Simulation summary

TiNbC2 (R-3m)
functional: G₀W₀@r2SCAN
G0W0 quasiparticle lifetime of electrons 2 eV above the Fermi level: 9.0 fs
inelastic mean free path of electrons at 2 eV from one-shot GW: 4.2 nm
inelastic mean free path of electrons at 5 eV from one-shot GW: 1.1 nm
hot-hole lifetime at 2 eV (G0W0): 13.3 fs
hot-hole inelastic mean free path λh at 2 eV from one-shot GW: 9.5 nm

TiV3C4 (I4/mmm)
functional: G₀W₀@r2SCAN
G0W0 quasiparticle lifetime of electrons 2 eV above the Fermi level: 2.7 fs
inelastic mean free path of electrons at 2 eV from one-shot GW: 0.6 nm
inelastic mean free path of electrons at 5 eV from one-shot GW: 0.8 nm
hot-hole lifetime at 2 eV (G0W0): 8.2 fs
hot-hole inelastic mean free path λh at 2 eV from one-shot GW: 5.6 nm

InGa (P4/mmm)
functional: G₀W₀@r2SCAN
G0W0 quasiparticle lifetime of electrons 2 eV above the Fermi level: 13.4 fs
inelastic mean free path of electrons at 2 eV from one-shot GW: 22.9 nm
inelastic mean free path of electrons at 5 eV from one-shot GW: 4.2 nm
hot-hole lifetime at 2 eV (G0W0): 10.1 fs
hot-hole inelastic mean free path λh at 2 eV from one-shot GW: 14.6 nm

tetragonal WSi2 (I4/mmm)
functional: G₀W₀@r2SCAN
G0W0 quasiparticle lifetime of electrons 2 eV above the Fermi level: 26.1 fs
inelastic mean free path of electrons at 2 eV from one-shot GW: 17.1 nm
inelastic mean free path of electrons at 5 eV from one-shot GW: 4.2 nm
hot-hole lifetime at 2 eV (G0W0): 23.8 fs
hot-hole inelastic mean free path λh at 2 eV from one-shot GW: 12.25 nm

LuBiSe2 (R-3m)
functional: G₀W₀@r2SCAN
G0W0 quasiparticle lifetime of electrons 2 eV above the Fermi level: 8.3 fs
inelastic mean free path of electrons at 2 eV from one-shot GW: 4.4 nm
inelastic mean free path of electrons at 5 eV from one-shot GW: 2.2 nm
hot-hole lifetime at 2 eV (G0W0): 13.7 fs
hot-hole inelastic mean free path λh at 2 eV from one-shot GW: 4.8 nm

MgHgSn (F-43m)
functional: G₀W₀@r2SCAN
G0W0 quasiparticle lifetime of electrons 2 eV above the Fermi level: 8.3 fs
inelastic mean free path of electrons at 2 eV from one-shot GW: 6.6 nm
inelastic mean free path of electrons at 5 eV from one-shot GW: 2.6 nm
hot-hole lifetime at 2 eV (G0W0): 7.8 fs
hot-hole inelastic mean free path λh at 2 eV from one-shot GW: 6.7 nm